- Fe2MnAl [F-43m]: r2SCAN (remark: metallic, and in good metals electrons carry most of the heat) Pugh's ratio B/G 2.25, v_l 6.16 km/s, transverse acoustic velocity 3.26 km/s, average acoustic velocity 3.64 km/s, characteristic Debye temperature Θ 466 K, minimum phonon thermal conductivity 1.3 W m⁻¹ K⁻¹
- C₁₂H₁₂BN₈O₄PbRe [#2]: r2SCAN+rVV10 Pugh's ratio B/G 2.10, v_l 3.00 km/s, transverse acoustic velocity 1.62 km/s, average acoustic velocity 1.81 km/s, characteristic Debye temperature Θ 243 K, minimum phonon thermal conductivity 0.71 W m⁻¹ K⁻¹
- MgNi₃P₂ [#12]: r2SCAN (remark: metallic, and in good metals electrons carry most of the heat) Pugh's ratio B/G 2.46, v_l 6.49 km/s, transverse acoustic velocity 3.33 km/s, average acoustic velocity 3.73 km/s, characteristic Debye temperature Θ 480 K, minimum phonon thermal conductivity 1.4 W m⁻¹ K⁻¹
- CuMgGeO4 [Imma]: r2SCAN Pugh's ratio B/G 2.53, v_l 7.11 km/s, transverse acoustic velocity 3.62 km/s, average acoustic velocity 4.05 km/s, characteristic Debye temperature Θ 553 K, minimum phonon thermal conductivity 1.7 W m⁻¹ K⁻¹
- Sr₃Ru₄O₁₂ [#139]: r2SCAN (remark: metallic, and in good metals electrons carry most of the heat) Pugh's ratio B/G 1.84, v_l 7.03 km/s, transverse acoustic velocity 3.94 km/s, average acoustic velocity 4.39 km/s, characteristic Debye temperature Θ 565 K, minimum phonon thermal conductivity 1.6 W m⁻¹ K⁻¹
- AgTi₂(PO₄)₃ [#167]: r2SCAN Pugh's ratio B/G 2.42, v_l 7.87 km/s, transverse acoustic velocity 4.06 km/s, average acoustic velocity 4.55 km/s, characteristic Debye temperature Θ 577 K, minimum phonon thermal conductivity 1.6 W m⁻¹ K⁻¹
- HfPd₅As [#123]: r2SCAN (remark: metallic, and in good metals electrons carry most of the heat) Pugh's ratio B/G 3.25, v_l 4.56 km/s, transverse acoustic velocity 2.13 km/s, average acoustic velocity 2.40 km/s, characteristic Debye temperature Θ 282 K, minimum phonon thermal conductivity 0.77 W m⁻¹ K⁻¹
- HfPdAg [#63]: r2SCAN (remark: metallic, and in good metals electrons carry most of the heat) Pugh's ratio B/G 2.62, v_l 4.33 km/s, transverse acoustic velocity 2.18 km/s, average acoustic velocity 2.44 km/s, characteristic Debye temperature Θ 280 K, minimum phonon thermal conductivity 0.72 W m⁻¹ K⁻¹